{"compound": "C₅H₅ClN₂", "space_group": "#14", "method": "HSE06", "calculated direct gap E_g^dir [eV]": 3.97, "calculated energy gap including spin-orbit interaction [eV]": 3.95}
{"compound": "1T-HfS₂", "space_group": "#164", "system": "at a pressure of 4 GPa", "method": "r²SCAN+rVV10", "V/N [Å^3/atom]": 20.4}
{"compound": "O₂TeY₂", "space_group": "#194", "method": "r2SCAN", "Y 4d orbital occupancy per atom": 1.4, "occupied Y 4d band center relative to the valence band maximum [eV]": -4.51, "O 2p orbital occupancy per atom": 4.9, "occupied O 2p band center relative to the valence band maximum [eV]": -4.70, "Te 5s orbital occupancy per atom": 1.6, "occupied Te 5s band center relative to the valence band maximum [eV]": -11.11}
{"compound": "Ta6Nb", "space_group": "R-3", "method": "r2SCAN", "wavelength of the dip in reflectivity [nm]": 560, "R at the reflectance dip [%]": 37}
{"compound": "BaO₃Sn₂", "space_group": "#29", "method": "r²SCAN+rVV10", "distance to the convex hull [meV per atom]": 140, "cohesive energy [eV atom⁻¹]": 4.94, "mass per unit volume [g/cm³]": 5.97, "E_form (SOC) [eV atom⁻¹]": -1.986}
{"compound": "Sc2ZrAlC", "space_group": "P4/mmm", "system": "neutral Sc vacancy, 30-atom cell", "method": "r2SCAN", "density of states within about 0.4 eV of the Fermi energy [states/eV per atom]": 0.358}
{"compound": "RuTa₁₁", "space_group": "#71", "system": "(100) face, terminated by RuTa11 over RuTa11", "method": "r2SCAN", "mean in-plane tensile surface stress [N/m]": 3.0}
{"compound": "delafossite CuInO2", "space_group": "R-3m", "method": "B3LYP", "calculated direct gap E_g^dir [eV]": 2.77}
{"compound": "CdC₅ONH₅Cl₂", "space_group": "#15", "method": "r²SCAN+rVV10", "valence-band separation E_v1 − E_v2 [eV]": 0.39}
{"compound": "CaMg₂Sb₂", "space_group": "#164", "system": "electron carriers", "method": "HSE06 with spin–orbit coupling", "peak thermoelectric power factor per relaxation time at 300 K [×10¹⁰ W/(m K² s)]": 14, "peak thermoelectric power factor per relaxation time at 600 K [×10¹⁰ W/(m K² s)]": 41, "peak thermoelectric power factor per relaxation time at 900 K [×10¹⁰ W/(m K² s)]": 69}
{"compound": "F₈MgNi₃", "space_group": "#166", "system": "calculated at 600 K", "method": "r²SCAN+U+rVV10", "median mean free path of heat carriers [nm]": 8.9, "median v_g (heat carriers) [km s⁻¹]": 3.1, "thermal-conductivity-weighted median phonon lifetime [ps]": 2.7}
{"compound": "CaGa₃Ir₂", "space_group": "#63", "method": "r2SCAN", "optical absorption per unit volume of a small spherical particle in water between 400 and 700 nm [μm²/μm³]": 24, "optical absorption per unit volume of a small spherical particle in water between 700 and 1350 nm [μm²/μm³]": 6.2}
{"compound": "CdS₂Zn", "space_group": "#26", "method": "r2SCAN", "remark": "signs depend on the cell's orientation", "ionic contribution to the Pockels coefficient r33 [pm/V]": -0.87, "ionic contribution to the Pockels coefficient r23 [pm/V]": 0.58, "ionic contribution to the Pockels coefficient r42 [pm/V]": 0.41, "ionic contribution to the Pockels coefficient r51 [pm/V]": 0.53, "ionic contribution to the Pockels coefficient r13 [pm/V]": 0.41}
{"compound": "LuO₂Sc", "space_group": "#166", "system": "(101̄1) face", "method": "r2SCAN", "surface energy γ [J/m2]": 1.34}
{"compound": "O₃TaZn", "space_group": "#2", "method": "r2SCAN", "effective mass of holes at 10° to the ac-plane normal [m₀]": 0.36, "effective mass of holes at 10° to the a-axis [m₀]": 4.2, "hole effective mass m_h* normal to the (001) plane [m₀]": 14}
{"compound": "CrFeRh", "space_group": "#107", "method": "r²SCAN with spin–orbit coupling", "anisotropy constant K [MJ/m³]": -1.90, "magnetocrystalline anisotropy energy [meV per magnetic atom]": -0.24}